## orthorhombic MgZr$_5$ScSn [Amm2, #38]
HSE06 results
unit cell volume (Z = 2): 359.4 Å³
volume per atom: 22.46 Å³

## tetragonal Au$_3$Hg$_2$In$_3$Te$_8$ [P-4, #81]
SevenNet-l3i5 (machine-learned potential) results
unit cell volume (16 atoms): 565.1 Å³
volume per atom: 35.32 Å³

## C15 YIr$_2$
revTPSS results
unit cell volume: 422.2 Å³
number of formula units Z: 8
volume per atom: 17.59 Å³

## orthorhombic AlInSbBi [Pmm2, #25]
LDA results
unit cell volume (4 atoms): 130.5 Å³
volume per atom: 32.62 Å³

## tetragonal CsLiBr$_2$ [P4/mmm, #123]
AM05 results
unit cell volume: 156.4 Å³
number of formula units Z: 1

## C20H15FN2O2 [P-1]
r²SCAN+rVV10 results
unit cell volume: 744.0 Å³
number of atoms in the cell: 80

## monoclinic Ba$_2$Sb$_2$O$_5$ [P2$_1$/c, #14]
PBE results
unit cell volume (18 atoms): 332.8 Å³

## trigonal KCrTeO$_6$ [P312, #149]
r²SCAN results
unit cell volume: 133.4 Å³
number of formula units Z: 1
volume per atom: 14.82 Å³